YRh2IrC [P4/mmm] by DFT-r2SCAN => volume of the unit cell (5 atoms) 72.30 Å³
zircon-type YbPO$_4$ by DFT (LDA) => volume of the unit cell 269.8 Å³, number of atoms in the cell 24
Ca2CrSbO6 [P-31c] by r²SCAN+U => volume of the unit cell 249.8 Å³, number of atoms in the cell 20, volume per atom 12.49 Å³
TiN (titanium nitride) [P6$_3$/mmc, No. 194] by DFT-r2SCAN => volume of the unit cell 76.88 Å³, number of atoms in the cell 8